DFT results

Crystal; Space group; Functional; Result
SrLaAuTe3; Pnma; r2SCAN+rVV10; "unit-cell volume 751.4 Å³; number of atoms in the cell 24; volume per atom 31.31 Å³"
Zr4WN4; I4/m; DFT (r2SCAN); "unit-cell volume 228.1 Å³; number of atoms in the cell 18"
RhAgNiAl5; P3m1; DFT-PBEsol; "unit-cell volume 120.5 Å³; number of formula units Z 1"
K2Pu3O8(TeO3)2; P-1; r2SCAN+U; unit-cell volume (Z = 1) 354.7 Å³